Ra₂Zr₆N₉ (P-3) was studied in r2SCAN meta-GGA, where its cell volume equals 385.7 Å³, its number of formula units Z equals 1 and its volume per atom equals 22.69 Å³.
C₄H₅BrN₂O (P-1) was studied in rVV10, where its conventional cell volume equals 280.5 Å³ and its number of formula units Z equals 2.
NaAgGeF₆ (P-31c) was studied in r2SCAN meta-GGA, where its unit cell volume equals 252.0 Å³ and its number of formula units Z equals 2.
Within HSE06 hybrid DFT, MgLaCuZn (Imm2) is found to have a conventional cell volume (8 atoms) of 172.5 Å³.
Co₃PtNi₂ (P3m1) was studied in DFT (PBEsol), where its cell volume equals 68.86 Å³ and its number of atoms in the cell equals 6.
Within r²SCAN+D4, Li3H3N2 (Pm) is found to have a unit cell volume (Z = 1) of 63.89 Å³.
ordered GdInSe₂.₅S₀.₅ (Cm) was studied in HSE06+D3(BJ), where its unit cell volume equals 545.6 Å³ and its number of atoms in the cell equals 20.
La₄Ga₆O₁₅ (Ima2) was studied in r2SCAN meta-GGA, where its volume of the unit cell equals 1357 Å³ and its number of atoms in the cell equals 100.